Computed values

| Formula | Symmetry | Case | expt. | Functional | Remark | Result |
|---|---|---|---|---|---|---|
| CuMgZnF6 | P42nm | - | - | DFT-r2SCAN | elastically unstable | theoretical density 4.42 g/cm^3 |
| NiFeHfSi2 | I-4m2 | -2.4% axial strain in the [001] direction | - | PET-OMat-S (machine-learned potential) | - | lowest zone-center optical phonon frequency (negative if imaginary) 131.3 cm⁻¹ |
| Ni6Ca2SiB | R-3m | - | - | DFT-r2SCAN | - | spectral width of the hyperbolic regime 0.00 eV; average interband dielectric loss factor ε″ over the 800–2500 nm band 47 |
| Sn2AlGaRh4 | Pmmm | - | - | DFT-HSE06 | - | volume per atom 15.1 Å³/atom |
| rosiaite-type calcium metaantimonate | - | - | - | DFT-r2SCAN | - | energy above the convex hull 0.0 meV per atom; cohesive energy per atom 4.76 eV/atom; theoretical density 5.23 g/cm^3; spin-orbit-corrected formation energy per atom -2.061 eV/atom |
| alpha-magnesium orthogermanate | - | Ge-site Al | - | r2SCAN with HSE06 band edges | further charges may be stable | unpaired electron number in the q = 0 state 1; unpaired electron number in the q = -1 state 0.00 |
| Cr2TiN2H | P-3m1 | - | - | DFT-PBEsol | - | theoretical density 6.31 g/cm^3; energy relative to the most stable decomposition products 38 meV per atom; DOS at the Fermi level 0.61 per eV per atom |
| CdMn3Br8 | R-3m | at 300 K | - | r2SCAN+U+rVV10 | - | v_median of heat carriers along the axis of smallest κ 1.1 km s⁻¹; median lifetime of heat-carrying phonons along the direction of lowest thermal conductivity 25 ps |
| LiBeBO3 | P-1 | electrons | - | r2SCAN+SOC | - | peak thermoelectric power factor per relaxation time at 600 K for a thermopower magnitude of 100 μV/K or more 9.7 ×10¹⁰ W/(m K² s) |
| CuLaBaSe3 | P2_1/m | - | - | PET-MAD-S 1.6 (machine-learned potential) | - | Hill-averaged shear modulus GH 22.57 GPa; Young's modulus E in the Hill approximation 57.58 GPa; Γ-point frequency of the computational cell's topmost phonon branch 187.4 cm⁻¹; ν_VRH 0.275; aggregate compressional wave velocity VP 3.662 km s⁻¹; transverse sound velocity vt of the polycrystalline aggregate 2.039 km s⁻¹ |
| HfO2(100) (P4_2/nmc)/SiC(110) (F-43m) junction | - | - | the interface of HfO2 with SiC (4H): conduction band offset = 1.1 eV (HfO2's edge is the higher); the interface of SiC with HfO2 (amorphous): valence band offset = 1.74 eV (in size, film, approximate) | r2SCAN+rVV10 with HSE06 band edges | - | valence band offset Ev(HfO2) − Ev(SiC) -3.21 eV; conduction band offset Ec(HfO2) − Ec(SiC) 0.873 eV |
| YHoNBr3 | C2/m | - | - | r2SCAN+rVV10 | - | electron effective mass along b 0.79 m0; electron effective mass at 14° from the a axis 1.4 m0; me* (14° from c*) 4.3 m0 |